Calculated properties

F3Li2Rb (space group Cmc21) by r2SCAN -> enthalpy of formation -3.06 eV per atom
BaHgSe2 (space group Pnma) by r2SCAN+rVV10 -> enthalpy of formation -1.35 eV per atom
AcNaSSb2 (space group P4/nmm) by r2SCAN+rVV10 -> enthalpy of formation -1.26 eV per atom
Hf2N2Se (space group P-3m1) by PBE -> enthalpy of formation -1.60 eV per atom
AlB2O6Sc (space group R-3) by PBE -> enthalpy of formation -2.85 eV per atom
B8CaMn3O16 (space group P1) by r2SCAN+U -> enthalpy of formation -2.61 eV per atom
BaMg4Sb4Sr (space group C2/m) by r2SCAN (remark: doubtful: it includes the strain energy of another functional's geometry) -> enthalpy of formation -0.94 eV per atom
ilmenite lithium niobate by PBEsol (remark: doubtful: it includes the strain energy of another functional's geometry) -> enthalpy of formation -2.62 eV per atom [observed: LiNbO3 (hexagonal, R3c): formation enthalpy = -1365.2 kJ/mol (298 K)]